Calculated properties

1. trigonal In2GaSb3 (P3m1): DFT-r2SCAN formation energy from the elements -0.21 eV atom⁻¹
2. orthorhombic Ba4MgSbO8 (Cmmm): DFT-HSE06 maximum absolute local magnetic moment on O (atomic-sphere integration) 0.44 Bohr magnetons
3. kesterite-type Cu2MgSnSe4, aluminum-for-magnesium substitution (Al_Mg): r²SCAN with HSE06 band edges (+1/0) thermodynamic transition level above the valence band edge 0.96 eV, donor ionization energy (+1/0) 0.01 eV
4. tetragonal Ba2IrCuN (P4/mmm): r²SCAN+rVV10 lightness (L*) 74, colour parameter a* -1, CIELAB yellow-blue coordinate b* 1, CIELAB chroma C* 2
5. orthorhombic Y2AgAl3 (Fmmm): DFT-r2SCAN Drude plasma frequency 3.70 eV, Fermi velocity v_F (rms) 4.40 ×10⁵ m/s, interconnect figure of merit ρλ 17.3 ×10⁻¹⁶ Ω m², lowest plasma frequency ω_p 3.48 eV, largest principal value of ω_p 4.08 eV, product of bulk resistivity and mean free path (ρ_0λ) along the optimal axis 15.3 ×10⁻¹⁶ Ω m²
6. SrIrO4 (Pbcm), (010) surface, ending in half a plane of O over Sr: DFT-r2SCAN O magnetic moment (topmost sites, within atomic spheres) 0.34 Bohr magnetons
7. tetragonal Zn3WN4 (I-42m): DFT-r2SCAN energy above the convex hull 11 meV/atom, cohesive energy of the solid 4.35 eV atom⁻¹, ρ 7.46 g/cm^3, spin-orbit-corrected formation energy per atom -0.403 eV atom⁻¹
8. orthorhombic InAlSe3 (Cmc21), biaxial ε_∥ = +1.5%, (010) plane: HSE06+D3 calculated band gap 1.91 eV